- SrZnF4 (I41/a), (001) surface, ending in 2 F over SrZn, from the bulk band edges: HSE06 surface electron affinity 2.31 eV
- MgHfF6(100) (#225), terminated by a half-occupied layer of F over MgHfF4, from the bulk band edges: HSE06 surface electron affinity 2.24 eV
- USb2O6 (#12), ultrathin sheet, 2-layer: HSE06+D3(BJ) surface electron affinity 3.39 eV
- gadolinium pyrosilicate(210) (#62), terminated by O over O, from the bulk band edges: HSE06 surface electron affinity 1.84 eV
- Ca5Si2N6(11-1) (#12), terminated by Ca (out of CaN) over N (out of CaN) and Si, from the bulk band edges: r2SCAN surface electron affinity 0.03 eV
- Sr6HfO8(210) (#225), terminated by O over Sr2HfO2, from the bulk band edges: r2SCAN surface electron affinity 0.77 eV
- silver indium sulfide(10-14) (#166), terminated by AgInS2 over AgInS2, from the bulk band edges: HSE06 surface electron affinity 4.66 eV
- NpSeO5 (#11), ultrathin sheet, 2-layer: r2SCAN+D3(BJ) surface electron affinity 5.69 eV
- MgCdSeTe (R3m), (11-20) surface, 11.0 Å film: r2SCAN+D3(BJ)-ATM surface electron affinity 3.53 eV
- zirconium molybdate(001) (#12), terminated by O over Mo, from the bulk band edges: HSE06 surface electron affinity 5.50 eV
- Mg3Ga2S6(11-20) (#146), terminated by MgS2 over 2 Mg, from the bulk band edges: r2SCAN surface electron affinity 3.56 eV
- MnNi2S6 (#12), ultrathin sheet, 2-layer: HSE06 surface electron affinity 5.40 eV
- ordered RuSe0.5S1.5(100) (#4), terminated by 2 S over Ru, from the bulk band edges: HSE06 surface electron affinity 4.40 eV
- CsVCl6(110) (#216), 10.6 Å thick: LDA surface electron affinity 6.29 eV
- C8H12MgN2O8(010) (#14), terminated by O (out of CO) over O, a half-occupied layer of H, C (out of CO), 2 C, 2 H, CH3ON, MgO2, CH3ON, 2 H, 2 C, CO, O, 2 H, O, CO and 2 C, from the bulk band edges: r2SCAN+rVV10 surface electron affinity 3.68 eV
- strontium titanate(100) (#99), terminated by TiO2 over SrO, from the bulk band edges: HSE06 surface electron affinity 3.69 eV; vs measured: SrTiO3 (Pm-3m): surface electron affinity = 3.9 eV